First-principles data

Crystal & Space group & Case & Functional & Remark & ΔH$_{f}$ (E$_{F}$ = E$_{VBM}$ + E$_{g}$/2) [eV] \\
\hline
BiRhS & P2$_{1}$3, no. 198 & O-on-S substitution, growth conditions giving the lowest defect formation energy & r²SCAN with HSE06 band edges & further charges may be stable & 1.22 \\
pseudowollastonite-type SrSiO$_{3}$ & - & Si interstitial, growth conditions giving the lowest defect formation energy & r²SCAN with HSE06 band edges & further charges may be stable & 2.31 \\